Calculated properties

Compound, Space group, Functional, Remark, Result
In18O19, Imm2, r²SCANh, -, unit cell volume 1320 Å³; number of formula units Z 2; volume per atom 17.84 Å³
Sr3AsIBr2, P4/mmm, GGA-PBEsol, -, cell volume V (Z = 1) 247.2 Å³; volume per atom 35.31 Å³
CdZn3Se3Te, R3m, PET-MAD-S 1.6 (machine-learned potential), -, volume of the conventional unit cell (hexagonal axes) 614.3 Å³; number of formula units Z 3
InGaAl4P2Bi4, Cm, rev-vdW-DF2, -, unit cell volume 707.9 Å³; number of atoms in the cell 24
Cr2HfCN2, I4/mmm, MACE-MPA-0 (machine-learned potential), not the ground state, volume of the unit cell 121.4 Å³; number of formula units Z 2; volume per atom 10.11 Å³
chalcopyrite copper aluminum selenide, I-42d, r2SCAN meta-GGA, -, volume of the conventional unit cell (Z = 4) 345.7 Å³
Mg3SeO6, R-3, r2SCAN meta-GGA, -, "conventional cell volume (hexagonal axes, Z = 6) 610.8 Å³; volume per atom 10.18 Å³"
MnGaGe, I4/mmm, GGA-PBEsol, -, unit cell volume (12 atoms) 172.9 Å³; volume per atom 14.41 Å³
Zn75In4Cr25N104, P1, r2SCAN meta-GGA, -, volume of the conventional unit cell (Z = 1) 2382 Å³
La8Ga2Ti2O19, Pm, r2SCAN meta-GGA, -, unit cell volume (Z = 1) 494.4 Å³
Ti3Pt3Ge2Si, Imm2, MACE-MPA-0 (machine-learned potential), -, cell volume V (Z = 2) 318.4 Å³
MgTiIrPt, F-43m, r2SCAN meta-GGA, -, cell volume (16 atoms) 241.8 Å³; volume per atom 15.11 Å³